First-principles data

compound, symmetry, method, remark, result
RuW3Ni2Ag2Al8, Fmmm, hybrid DFT (HSE06), -, unit cell volume (Z = 4) 919.7 Å³
BaCaPCl, R3m, DFT (PBEsol), -, unit cell volume (hexagonal axes) 350.1 Å³; number of formula units Z 3
Ti3NbC4, Cmmm, DFT (r2SCAN), -, unit cell volume 166.9 Å³; number of formula units Z 2
Fr2Cu2TiTe4, C222, r2SCAN+D3(BJ), -, unit cell volume (Z = 2) 591.4 Å³
MnFe3Ni8, Fmmm, MEAM (force field), -, cell volume 545.0 Å³; number of atoms in the cell 48; volume per atom 11.36 Å³
PbHg2ZnTe4, R3m, DFT (r2SCAN), -, "cell volume V (hexagonal axes, Z = 3) 685.5 Å³"
WRe2, P-3m1, MACE-MPA-0 (machine-learned potential), -, cell volume V 93.71 Å³; number of formula units Z 2
PbCdSe2, P3m1, r2SCAN+rVV10, -, volume of the unit cell (8 atoms) 224.3 Å³
beta-bismuth sesquioxide, -, HSEsol, -, unit cell volume 332.8 Å³; number of formula units Z 4; volume per atom 16.64 Å³
Al4Si3, P-4m2, DFT (r2SCAN), -, unit cell volume 1389 Å³; number of atoms in the cell 77
Sr16V7WO32, P4/mmm, r2SCAN+U, -, unit cell volume (Z = 1) 754.9 Å³; volume per atom 13.48 Å³
bismuth(III) oxyiodide, I4/mmm, r2SCAN+rVV10, -, cell volume V 326.2 Å³; number of formula units Z 4
Ti3Sb, Cmcm, r2SCAN+rVV10, -, cell volume V 278.5 Å³; number of formula units Z 4; volume per atom 17.41 Å³
BiTaTe4, Pmn21, PBE+D3(BJ), -, volume of the unit cell (12 atoms) 365.8 Å³
PbSnSSe, P4/mmm, DFT (PBE), -, unit-cell volume (4 atoms) 110.5 Å³
TiPt2S2Se4, C2/m, r2SCAN+D3(BJ), -, unit cell volume 378.4 Å³; number of atoms in the cell 18
Co2Ni2SnGe, P3m1, SevenNet-l3i5 (machine-learned potential), -, unit cell volume 77.07 Å³; number of atoms in the cell 6
FeNi, R-3m, MEAM (force field), -, unit cell volume (hexagonal axes) 68.78 Å³; number of atoms in the cell 6
GaAl2P3, Imm2, DFT (r2SCAN), -, volume of the unit cell (Z = 2) 245.6 Å³
KScCl3, Pnma, DFT (r2SCAN), -, conventional cell volume (Z = 4) 517.0 Å³
GaSb4P2As3, I-4m2, DFT (PBEsol), -, cell volume 542.9 Å³; number of formula units Z 2; volume per atom 27.15 Å³
BiGaAs2, R3m, r2SCAN+rVV10, -, conventional cell volume (hexagonal axes) 324.4 Å³; number of formula units Z 3
Na2PtH2F8, C2/m, DFT (r2SCAN), -, cell volume V (26 atoms) 296.7 Å³
langasite-type Sr3Al3TaSi2O14, -, DFT (r2SCAN), -, unit cell volume (23 atoms) 293.9 Å³
NaPt2In, I4/mmm, DFT (r2SCAN), -, conventional cell volume (Z = 2) 134.8 Å³
Sc3Hf2TaIr6, Cmmm, MACE-MPA-0 (machine-learned potential), -, conventional cell volume 407.3 Å³; number of atoms in the cell 24; volume per atom 16.97 Å³
cesium tetrafluoroaurate(III), I4/mcm, DFT (r2SCAN), -, cell volume V 518.6 Å³; number of atoms in the cell 24
CdZnIn4O8, F-43m, MACE-MPA-0+D3(BJ) (machine-learned potential), -, unit cell volume 761.2 Å³; number of atoms in the cell 56
perovskite SrTaNO2, I4/mcm, DFT (r2SCAN), -, conventional cell volume 258.9 Å³; number of atoms in the cell 20
SnSi2O6, C2, SevenNet-0 (machine-learned potential), -, volume of the conventional unit cell 270.1 Å³; number of atoms in the cell 18
V2Ru2Pt3Au, Fmmm, DFT (r2SCAN), doubtful, unit cell volume 465.9 Å³; number of formula units Z 4
YLuV2O8, I-4m2, PET-OMAD-S (machine-learned potential), -, cell volume V 312.7 Å³; number of atoms in the cell 24